Calculated properties

When ordered Cs₀.₅Rb₀.₅InO₂ (space group I4̄) is calculated with r2SCAN, the cell volume is 323.2 Å³ and the number of atoms in the cell is 16.
When VSiO₄ (space group I4₁md) is calculated with MACE-MPA-0 (machine-learned potential), the cell volume is 219.2 Å³, the number of formula units Z is 4 and the volume per atom is 9.135 Å³.
When GaPSiSe (space group P3m1) is calculated with r²SCAN+rVV10, the cell volume is 89.99 Å³, the number of formula units Z is 1 and the volume per atom is 22.50 Å³.
When CoHf(BO₃)₂ (space group R3̄) is calculated with PBE, the cell volume (hexagonal axes, Z = 3) is 302.1 Å³.
We ran r2SCAN on Ba₃Si₄S (space group I4/mcm) and found that its cell volume is 948.5 Å³ and its number of formula units Z is 4.
We ran HISS on Sn₂Ge₃Si₃ (space group Amm2) and found that its cell volume is 385.9 Å³ and its number of formula units Z is 2.
We ran PET-OMat-S (machine-learned potential) on NaAu₂Cu₂P₄ (space group P3̄m1) and found that its cell volume (Z = 1) is 175.7 Å³.
We ran r2SCAN on Ba2ScRhO6 (space group Fm-3m) and found that its cell volume is 536.4 Å³, its number of formula units Z is 4 and its volume per atom is 13.41 Å³.
When LiAlSe₂ (space group Aem2) is calculated with PET-MAD-S 1.6 (machine-learned potential), the cell volume (32 atoms) is 747.1 Å³.
When Ga₄AlInAs₂Sb₄ (space group C2) is calculated with HISS, the cell volume (Z = 2) is 654.6 Å³.
When LaYGa₂O₆ (space group R3) is calculated with r2SCAN, the cell volume (hexagonal axes) is 345.0 Å³ and the number of atoms in the cell is 30.
When ZrCl₄ (space group Pca2₁) is calculated with HSE06+D3, the cell volume is 535.8 Å³ and the number of atoms in the cell is 20.
We ran PBEsol on Sr₃ZrTi₂O₉ (space group P3̄m1) and found that its cell volume (15 atoms) is 188.3 Å³.
When Ta₃In₂S₆ (space group R32) is calculated with r2SCAN, the cell volume (hexagonal axes, 33 atoms) is 740.4 Å³ and the volume per atom is 22.44 Å³.
We ran r2SCAN on Os₂TaAl (space group Fm3̄m) and found that its cell volume is 237.0 Å³ and its number of atoms in the cell is 16.
When CaMn₂Ni₃ (space group P6/mmm) is calculated with r2SCAN, the cell volume is 90.96 Å³ and the number of formula units Z is 1.
We ran CHGNet 0.3.0 (machine-learned potential) on SiO₂ (space group Ima2) and found that its cell volume is 441.6 Å³ and its number of formula units Z is 8.
We ran GFN1-xTB (tight binding) on SnGeSi6 (space group Cm) and found that its cell volume (16 atoms) is 372.1 Å³.
We ran PBE on ceria (CeO₂) and found that its cell volume (Z = 4) is 163.8 Å³.
We ran MACE-MPA-0+D3(BJ) (machine-learned potential) on CaLu2O4 (space group Fd-3m) and found that its cell volume (56 atoms) is 825.1 Å³.
We ran r²SCAN+SOC on ordered Hg₀.₂Zn₀.₈S (space group I4̄) and found that its cell volume is 412.6 Å³ and its number of atoms in the cell is 20.
When BN (space group F-43m) is calculated with HSE06+D3, the cell volume (Z = 4) is 45.92 Å³ and the volume per atom is 5.740 Å³.
We ran LDA on SnPtSSe₃ (space group Pm) and found that its cell volume (12 atoms) is 254.9 Å³.
When GeO2 (space group C2221) is calculated with PET-OMAD-S (machine-learned potential), the cell volume is 392.2 Å³ and the number of formula units Z is 8.